Simulation summary

## TiNb2O3 (P4/mmm)
r2SCAN+U, with independent particles results
thin-film extinction coefficient (k) at λ = 365 nm: 2.19
thin-film refractive index (n) at λ = 365 nm: 1.98

## hafnium (Im-3m)
r2SCAN, with independent particles results
thin-film extinction coefficient (k) at λ = 365 nm: 1.92
thin-film refractive index (n) at λ = 365 nm: 2.82